{"compound": "TiNbP3O12", "space_group": "R3c, rhombohedral", "system": "n-type conduction", "method": "r2SCAN with spin–orbit coupling", "remark": "The electrons are so heavy that they may hop rather than move in bands, which the calculation assumes", "S (300 K, doping 1e+18 cm⁻³) [uV/K]": -741, "S (300 K, doping 1e+19 cm⁻³) [uV/K]": -543, "S (300 K, doping 1e+20 cm⁻³) [uV/K]": -345, "S (300 K, doping 1e+21 cm⁻³) [uV/K]": -152}
{"compound": "Ni2Si", "space_group": "P4/nmm, tetragonal", "method": "DFT (r2SCAN)", "plasma frequency ω_p [eV]": 3.36, "√⟨v_F²⟩ [×10⁵ m/s]": 5.45, "electrical resistivity times electron MFP [×10⁻¹⁶ Ω m²]": 25.5, "minimum unscreened plasma frequency [eV]": 3.06, "max. plasma freq. [eV]": 3.50, "product of bulk resistivity and mean free path (ρ_0λ) along the optimal axis [×10⁻¹⁶ Ω m²]": 22.9, "measured": "Ni2Si (Pnma): plasma energy 2.4 eV (optical)"}
{"compound": "YPdGe2", "space_group": "Cmcm", "method": "DFT (r2SCAN)", "unscreened Drude plasma frequency ħω_p [eV]": 4.71, "lowest unscreened intraband plasma energy over electric-field directions [eV]": 2.91, "first (lowest) plasmon energy [eV]": 15.04, "total solar absorptance of an opaque surface [%]": 42, "fraction of daylight transmitted by a 10-nm-thick film [%]": 26, "hyperbolic window width [eV]": 0.00}
{"compound": "Re3Se4Br", "space_group": "P21/c, monoclinic", "method": "hybrid DFT (HSE06)", "calculated bandgap [eV]": 2.17}
{"compound": "CrBaRbF6", "space_group": "Imma, orthorhombic", "method": "hybrid DFT (HSE06)", "calculated E_g (direct) [eV]": 4.67}
{"compound": "Na3RbTe2", "space_group": "P-3m1, trigonal", "system": "in the RbAg3Te2 lattice", "method": "DFT (r2SCAN)", "lowest optical phonon frequency at Γ (imaginary shown as negative) [cm^-1]": -125.2, "ε_∞ (isotropic average)": 4.620, "static refractive index n(0) averaged over directions": 2.150}
{"compound": "Li4S3OH4", "space_group": "Pm, monoclinic", "method": "DFT (r2SCAN)", "remark": "doubtful: the cell and its end members may not have kept one structure", "formation energy referenced to the Ama2 phases of LiOH and LiSH [meV per atom]": 23.76}
{"compound": "AlAgTeS", "space_group": "I212121, orthorhombic", "method": "r2SCAN+rVV10", "electron occupation of the 4d subshell per silver atom": 9.9, "VBM-referenced center of mass of the occupied Ag 4d partial DOS [eV]": -3.46, "electron occupation of the 3p subshell per aluminum atom": 1.7, "electron occupation of the 5s subshell per tellurium atom": 1.7, "VBM-referenced center of mass of the occupied Te 5s partial DOS [eV]": -11.15, "electron occupation of the 5p subshell per tellurium atom": 4.6}
{"compound": "AuFrSiS3", "space_group": "C2/m, monoclinic", "method": "r2SCAN+rVV10", "effective mass of electrons along the crystallographic b axis [m₀]": 0.25, "m_e*[001] [m₀]": 0.56, "effective mass of electrons normal to the (100) plane [m₀]": 4.9}
{"compound": "GaInMnS4", "space_group": "R3m, rhombohedral", "method": "r2SCAN+rVV10", "net spin moment [μB/atom]": 0.00}
{"compound": "InZnAsSe", "space_group": "R3m, rhombohedral", "system": "Na dopant on a Zn site (NaZn)", "method": "a hydrogen-like model (on r2SCAN+rVV10's band mass)", "remark": "a hydrogen-like estimate", "acceptor ionization energy ΔE_A from the valence band edge [eV]": 0.04, "depth of the defect's deepest level from the nearer band edge [eV]": 0.04}
{"compound": "Al3Pt", "space_group": "P21/m, monoclinic", "method": "DFT (PBEsol)", "λ_ep": 0.595, "electronic MFP λ_e (T = 300 K) [nm]": 6.736}
{"compound": "SnNi2BiO6", "space_group": "R3, rhombohedral", "method": "DFT (r2SCAN)", "Fermi-level DOS including spin-orbit effects [per eV per atom]": 0.06}
{"compound": "Ag2Y2Ge3", "space_group": "Cmcm, orthorhombic", "method": "DFT (r2SCAN)", "⟨q_Bader⟩(Y) [e]": 1.66, "⟨q_Bader⟩(Ag) [e]": -0.38, "⟨q_Bader⟩(Ge) [e]": -0.85}
{"compound": "CeCaBr6", "space_group": "C2/m, monoclinic", "method": "hybrid DFT (HSE06)", "calculated monolayer band gap [eV]": 2.36}
{"compound": "HfCuTlSe3", "space_group": "Cmcm, orthorhombic", "method": "DFT (r2SCAN)", "net spin moment [μB/atom]": 0.00}
{"compound": "ThCe2Na3S6", "space_group": "C2/m, monoclinic", "method": "DFT (r2SCAN)", "Ce spin moment magnitude (with SOC) [μB]": 1.09}
{"compound": "In3Pt4Ba2", "space_group": "Cmce, orthorhombic", "method": "DFT (r2SCAN)", "real dielectric function ε_1(633 nm)": -2.9, "imaginary dielectric function ε_2(633 nm)": 14}
{"compound": "Fr2ReCl6", "space_group": "Fm-3m", "method": "r2SCAN+rVV10", "average volume per atom [A^3/atom]": 30.6}
{"compound": "CaC2-III", "space_group": "C2/m, monoclinic", "method": "DFT (r2SCAN)", "shear modulus μ [GPa]": 15, "modulus of elasticity [GPa]": 42}
{"compound": "Fe6La4O15", "space_group": "Cm, monoclinic", "method": "DFT (r2SCAN)", "shear modulus μ [GPa]": 44, "modulus of elasticity [GPa]": 117}
{"compound": "Ru6FeW", "space_group": "P4/mmm, tetragonal", "system": "+1.12% shear, axes [001] and [110]", "method": "hybrid DFT (HSE06)", "remark": "not the ground state", "net spin moment [μB/atom]": 0.03}
{"compound": "MoSmO4F", "space_group": "P21/c, monoclinic", "system": "600 K", "method": "DFT (r2SCAN)", "50% quantile of the κ_L-weighted phonon frequency distribution [cm^-1]": 46, "90% quantile of the κ_L-weighted phonon frequency distribution [cm^-1]": 771}
{"compound": "AgPt3Y2Ge4", "space_group": "P-4m2, tetragonal", "method": "DFT (r2SCAN)", "C11 [GPa]": 172, "C12 [GPa]": 99.3, "C13 [GPa]": 124, "C33 [GPa]": 166, "C44 [GPa]": 43.7, "C66 [GPa]": 29.8}